monoclinic MoCaO₃ (space group #14) / r²SCAN+U / Pugh's ductility index (B/G) 2.09 / longitudinal sound velocity vL 7.59 km s⁻¹ / shear-wave speed cs 4.10 km s⁻¹ / Debye sound velocity vD 4.58 km s⁻¹ / Debye temperature θD 596 K / κL,min 1.7 W/m-K
hexagonal Al₃PtCa₂ (space group #194) / r²SCAN (remark: metallic, and in good metals electrons carry most of the heat) / Pugh's ductility index (B/G) 1.42 / longitudinal sound velocity vL 5.64 km s⁻¹ / shear-wave speed cs 3.40 km s⁻¹ / Debye sound velocity vD 3.76 km s⁻¹ / Debye temperature θD 414 K / κL,min 0.95 W/m-K
orthorhombic Ga₂MnAsO₈ (space group #65) / r²SCAN+U (remark: metallic, and in good metals electrons carry most of the heat) / Pugh's ductility index (B/G) 1.84 / longitudinal sound velocity vL 7.98 km s⁻¹ / shear-wave speed cs 4.48 km s⁻¹ / Debye sound velocity vD 4.98 km s⁻¹ / Debye temperature θD 697 K / κL,min 2.1 W/m-K
tetragonal PbTeO₃ (lead tellurite) (space group #76) / r²SCAN / Pugh's ductility index (B/G) 1.71 / longitudinal sound velocity vL 2.94 km s⁻¹ / shear-wave speed cs 1.69 km s⁻¹ / Debye sound velocity vD 1.87 km s⁻¹ / Debye temperature θD 216 K / κL,min 0.53 W/m-K
tetragonal Bi₂InAu₄Sb (space group #139) / r²SCAN+rVV10 (remark: metallic, and in good metals electrons carry most of the heat) / Pugh's ductility index (B/G) 5.26 / longitudinal sound velocity vL 2.93 km s⁻¹ / shear-wave speed cs 1.14 km s⁻¹ / Debye sound velocity vD 1.29 km s⁻¹ / Debye temperature θD 134 K / κL,min 0.35 W/m-K
Ba6PtAu (space group P-31c) / r²SCAN (remark: metallic, and in good metals electrons carry most of the heat) / Pugh's ductility index (B/G) 1.76 / longitudinal sound velocity vL 2.22 km s⁻¹ / shear-wave speed cs 1.26 km s⁻¹ / Debye sound velocity vD 1.40 km s⁻¹ / Debye temperature θD 112 K / κL,min 0.19 W/m-K
tetragonal Mg₁₂Ca (space group #139) / r²SCAN (remark: metallic, and in good metals electrons carry most of the heat) / Pugh's ductility index (B/G) 1.49 / longitudinal sound velocity vL 6.31 km s⁻¹ / shear-wave speed cs 3.76 km s⁻¹ / Debye sound velocity vD 4.16 km s⁻¹ / Debye temperature θD 428 K / κL,min 0.92 W/m-K
ZnMnO(AsO4) (space group Pnma) / r²SCAN+U / Pugh's ductility index (B/G) 2.37 / longitudinal sound velocity vL 4.85 km s⁻¹ / shear-wave speed cs 2.52 km s⁻¹ / Debye sound velocity vD 2.82 km s⁻¹ / Debye temperature θD 360 K / κL,min 1.0 W/m-K
tetragonal MgSrSbF (space group #129) / r²SCAN / Pugh's ductility index (B/G) 1.72 / longitudinal sound velocity vL 4.28 km s⁻¹ / shear-wave speed cs 2.45 km s⁻¹ / Debye sound velocity vD 2.72 km s⁻¹ / Debye temperature θD 283 K / κL,min 0.62 W/m-K
hexagonal Al₉Ir₂Sr (space group #191) / r²SCAN (remark: metallic, and in good metals electrons carry most of the heat) / Pugh's ductility index (B/G) 1.62 / longitudinal sound velocity vL 5.73 km s⁻¹ / shear-wave speed cs 3.33 km s⁻¹ / Debye sound velocity vD 3.70 km s⁻¹ / Debye temperature θD 412 K / κL,min 0.97 W/m-K
hexagonal Mg₃LaAs₃ (space group #194) / r²SCAN+rVV10 / Pugh's ductility index (B/G) 1.70 / longitudinal sound velocity vL 5.07 km s⁻¹ / shear-wave speed cs 2.91 km s⁻¹ / Debye sound velocity vD 3.24 km s⁻¹ / Debye temperature θD 328 K / κL,min 0.70 W/m-K
tetragonal Al₄Pt₃NiCa₂ (space group #115) / r²SCAN (remark: metallic, and in good metals electrons carry most of the heat) / Pugh's ductility index (B/G) 4.75 / longitudinal sound velocity vL 4.27 km s⁻¹ / shear-wave speed cs 1.73 km s⁻¹ / Debye sound velocity vD 1.96 km s⁻¹ / Debye temperature θD 222 K / κL,min 0.62 W/m-K